Computed values

Crystal & Space group & Case & Functional & Remark & Result & observed \\
\hline
Na$_3$H$_2$At & I4/mmm, No. 139 & -1% biaxial strain parallel to (001) & HSE06+BSE & - & binding energy of the first direct exciton 0.641 eV; lowest dipole-allowed exciton energy 3.939 eV; refractive index at λ = 589 nm from the Bethe–Salpeter equation 2.247 & - \\
β-beryllium monoxide & - & +3% biaxial strain parallel to (100) & HSE06+BSE & - & binding energy of the first direct exciton 0.664 eV; lowest dipole-allowed exciton energy 8.059 eV; strong optical absorption onset E$_{onset}$ at 10 μm⁻¹ 7.910 eV; optical reflectivity at a wavelength of 589 nm 7.585 %; n(589 nm) 1.760; n(193 nm) 1.986 & unstrained BeO (bromellite (wurtzite type), P63mc): refractive index 1.719 (at 589 nm); unstrained BeO (wurtzite, P63mc): exciton binding energy 175 meV, or 0.175 eV \\
KBrF$_2$ & P6$_3$/mmc, No. 194 & - & G0W0+BSE & - & binding energy of the first direct exciton 3.695 eV; lowest dipole-allowed exciton energy 5.660 eV; refractive index at λ = 589 nm from the Bethe–Salpeter equation 1.477 & - \\
GeZrF$_6$ & Cmme, No. 67 & - & HSE06+BSE & - & binding energy of the first direct exciton 1.158 eV; lowest dipole-allowed exciton energy 4.979 eV; optical reflectivity at a wavelength of 589 nm 8.860 %; n(589 nm) 1.848 & - \\
Sc$_2$TiO$_5$ & Cmcm, No. 63 & +2.4% biaxial strain parallel to (001) & HSE06+BSE & - & binding energy of the first direct exciton 0.929 eV; lowest dipole-allowed exciton energy 3.921 eV; refractive index at λ = 589 nm from the Bethe–Salpeter equation 2.195 & - \\
C2H9N4O4As & Cc & - & HSE06+BSE & - & binding energy of the first direct exciton 2.617 eV; lowest dipole-allowed exciton energy 4.723 eV; refractive index at λ = 589 nm from the Bethe–Salpeter equation 1.750 & - \\
BaMgLaTaO$_6$ & F$\bar{4}$3m, No. 216 & - & HSE06+BSE & doubtful & binding energy of the first direct exciton 0.661 eV; lowest dipole-allowed exciton energy 4.671 eV; refractive index at λ = 589 nm from the Bethe–Salpeter equation 2.208 & - \\
boron nitride (BN) & Fmm2, No. 42 & - & G0W0+BSE & - & binding energy of the first direct exciton 0.739 eV; lowest dipole-allowed exciton energy 5.894 eV; refractive index at λ = 589 nm from the Bethe–Salpeter equation 2.091 & BN (cubic (zincblende), F-43m): refractive index 2.117 (at 589 nm, 300 K); BN (hBN, P63/mmc): exciton binding energy 149 meV (single crystal, optical absorption and cathodoluminescence) \\
HgCl2 & Pnma & - & G0W0+BSE & - & binding energy of the first direct exciton 1.041 eV; refractive index at λ = 589 nm from the Bethe–Salpeter equation 1.894 & refractive index 1.859 (orthorhombic, at 589 nm) \\
smithsonite (ZnCO3) & R-3c & -3% biaxial strain in the (11-20) plane & HSE06+BSE & - & binding energy of the first direct exciton 1.548 eV; lowest dipole-allowed exciton energy 6.021 eV; refractive index at λ = 589 nm from the Bethe–Salpeter equation 1.849 & unstrained ZnCO3 (R-3c): refractive index 1.7 \\
aluminum orthoarsenate (AlAsO$_4$) & F$\bar{4}$3m, No. 216 & - & HSE06+BSE & - & binding energy of the first direct exciton 1.991 eV; refractive index at λ = 589 nm from the Bethe–Salpeter equation 1.532 & AlAsO4 (trigonal, P3121): refractive index 1.596 (at 589.6 nm) \\
keatite (silicon(IV) oxide) & - & strained +3.6% in shear between [001] and [110] & HSE06+BSE & - & binding energy of the first direct exciton 1.275 eV; refractive index at λ = 589 nm from the Bethe–Salpeter equation 1.555 & unstrained SiO2 (amorphous): refractive index 1.458 (fibre core); unstrained SiO2 (α-quartz, P3121): exciton binding energy 0.6 eV (single crystal, approximate, absorption edge minus first exciton peak) \\
wurtzite beryllium monosulfide & P6$_3$mc, No. 186 & - & HSE06+BSE & - & binding energy of the first direct exciton 0.412 eV; refractive index at λ = 589 nm from the Bethe–Salpeter equation 2.487 & - \\
iodine dioxide fluoride (IO$_2$F) & Cc, No. 9 & +2% biaxial strain parallel to (010) & G0W0+BSE & - & binding energy of the first direct exciton 0.847 eV; lowest dipole-allowed exciton energy 3.368 eV; refractive index at λ = 589 nm from the Bethe–Salpeter equation 2.214 & - \\
RaSrO$_4$ & C2/m, No. 12 & at a pressure of 12 GPa & HSE06+BSE & - & binding energy of the first direct exciton 1.504 eV; refractive index at λ = 589 nm from the Bethe–Salpeter equation 1.896 & - \\
GaPOS$_3$ & P1, No. 1 & -1.2% uniaxial deformation along [001] & G0W0+BSE & - & binding energy of the first direct exciton 0.598 eV; lowest dipole-allowed exciton energy 4.778 eV; refractive index at λ = 589 nm from the Bethe–Salpeter equation 2.230 & - \\
scheelite-type zirconium(IV) silicate & - & -0.75% biaxial strain parallel to (110) & HSE06+BSE & - & binding energy of the first direct exciton 0.787 eV; lowest dipole-allowed exciton energy 5.351 eV; refractive index at λ = 589 nm from the Bethe–Salpeter equation 2.111 & unstrained ZrSiO4 (zircon, I41/amd): refractive index 1.923 (white light) \\